| crystal | symmetry | functional | result |
|---|---|---|---|
| AgAuTe4 | #13 | r²SCAN+D3 | cell volume (Z = 2) 340.3 Å³ |
| Tl2Cu2SnS4 | Ibam | PBEsol | unit cell volume (Z = 4) 788.2 Å³; volume per atom 21.89 Å³ |
| BeGaNS | P3m1 | r²SCAN | volume of the unit cell 152.0 Å³; number of formula units Z 3; volume per atom 12.67 Å³ |
| BaMgZn2 | #160 | PET-OMat-S (machine-learned potential) | unit cell volume (hexagonal axes) 338.3 Å³; number of atoms in the cell 12 |
| A15 V3Pd | #223 | r²SCAN+D3(BJ) | unit cell volume 107.3 Å³; number of formula units Z 2; volume per atom 13.42 Å³ |
| InPtAl5 | #123 | r²SCAN | cell volume V 126.3 Å³; number of formula units Z 1 |
| PdNiIn2Sn4 | #164 | vdW-DF-C09 | conventional cell volume (Z = 1) 184.9 Å³ |
| Ti2NbSi2 | P4/mbm | optB88-vdW | unit cell volume (10 atoms) 155.1 Å³ |
| Be3CdS4 | P-43m | PBEsol+D3(BJ) | unit cell volume (Z = 1) 129.6 Å³; volume per atom 16.20 Å³ |
| Tl2Ca3I8 | C2/m | r²SCAN+rVV10 | conventional cell volume 1139 Å³; number of formula units Z 2 |
| TaMo5N6 | #12 | MACE-MPA-0 (machine-learned potential) | volume of the conventional unit cell (24 atoms) 243.8 Å³ |
| Sn3Si2Ge3 | #8 | SCAN | cell volume 423.1 Å³; number of formula units Z 2 |